Simulation summary

Task: estimate the r2SCAN+U result for Sr₃Co₂RuO₉ (space group P1).
Answer: average net Bader charge per Sr atom 1.64 e, average net Bader charge per Co atom 1.73 e, average net Bader charge per Ru atom 2.21 e and average net Bader charge per O atom -1.18 e

Q: What does r²SCAN give for ScRuSn₄ (space group I4/mcm)?
A: The intraband plasma frequency is 2.38 eV, the vF,rms is 3.30 ×10⁵ m/s, the ρλ is 30.6 ×10⁻¹⁶ Ω m², the plasma frequency along the direction where it is lowest is 2.26 eV, the max. plasma freq. is 2.61 eV and the resistivity–mean free path product along the best axis is 27.3 ×10⁻¹⁶ Ω m².

Q: What does vdW-DF3-opt1 give for InAuCuBi (space group P3m1)?
A: The DOS near EF (about ±0.4 eV) is 0.383 states/eV per atom.

Task: estimate the r²SCAN result for pyrochlore Lu₂Ti₂O₇.
Answer: ratio of bulk to shear moduli (K/G) 1.89, longitudinal acoustic velocity 6.96 km/s, transverse speed of sound 3.88 km/s, average elastic wave velocity vm 4.32 km/s, Debye temperature 572 K and κph,min 1.6 W/mK

Q: What does r2SCAN with HSE06 band edges give for Zn-site Cu in 15R-ZnS (site 3a at 0 0 0) (remark: further charges may be stable)?
A: The ZPL position for electron capture by a center of charge 0 is 2.22 eV, the Franck–Condon shift for electron capture at charge 0 is 0.20 eV, the mean energy of the phonons coupled to electron capture by a center of charge 0 is 34 meV, the lower bound to the Huang-Rhys S factor for electron capture at a centre in charge state 0 is 5.7, the classical barrier height Eb for radiationless electron capture at defect charge 0 is 5.22 eV and the peak photon energy emitted if electron capture by the 0 charge state is radiative is 2.02 eV.

Q: What does r²SCAN give for the wolframite-type ZnWO₄ (010) surface?
A: The E_vac − E_VBM is 7.46 eV.

Q: What does r²SCAN give for Ca₃Ga₂Ge₃ (space group Cmcm)?
A: The Vzz at the Ga nucleus is 2.43 ×10²¹ V/m², the EFG asymmetry (Ga) is 0.92, the modulus of the gallium nuclear quadrupole coupling e²Qq/h is 10.1 MHz and the Ga NQR frequency ν_NQR (highest line) is 5.69 MHz.

Q: What does r2SCAN+U shifted to the HSE06 gap give for Co₂P₂O₇ (space group P2₁/c)?
A: The refractive index for 589 nm light polarised at an angle of 5° to the a-axis is 1.73, the index of refraction at 589 nm almost perpendicular to the ab-plane is 1.74 and the real part of the refractive index for E ∥ b at 589 nm is 1.76.

Q: What does r2SCAN+rVV10 give for Tl₃La₂USe₆ (space group C2/m)?
A: The ΔE to next VB (same spin) is 0.00 eV.

Task: estimate the HSE result for YScIn₂O₆ (space group R3).
Answer: calculated smallest direct band-gap energy Eg,dir 4.32 eV and calculated E_gap with SO coupling 4.31 eV

Task: estimate the r²SCAN result for Mn₂GaC MAX phase.
Answer: reflectivity for light of wavelength 450 nm 46 %, reflectivity for light of wavelength 550 nm 57 %, reflectivity for light of wavelength 633 nm 54 % and reflectivity for light of wavelength 650 nm 54 %

Task: estimate the r²SCAN result for Ti4Nb3Bi (space group P4/mmm).
Answer: partial DOS of Ti 3d states at EF per eV and Ti atom 0.74, partial DOS of Nb 4d states at EF per eV and Nb atom 0.66, partial DOS of Bi 6s states at EF per eV and Bi atom 0.014 and partial DOS of Bi 6p states at EF per eV and Bi atom 0.14